Simulation summary

formula; space group; theory; result
orthorhombic Al₂Co₃Mn₃N₂; Pmmm; MACE-MPA-0 (machine-learned potential); "unit cell volume (10 atoms) 106.8 Å³; volume per atom 10.68 Å³"
monoclinic SnPtS₄; C2/m; r2SCAN+D3(BJ); unit cell volume (Z = 2) 250.1 Å³
monoclinic ZrCs₄Te₄; C2/c; r2SCAN+rVV10; "unit cell volume 1813 Å³; number of formula units Z 4"
rhombohedral Ga₄NPAs₂; R3m; r2SCAN meta-GGA; unit cell volume (hexagonal axes, 24 atoms) 460.4 Å³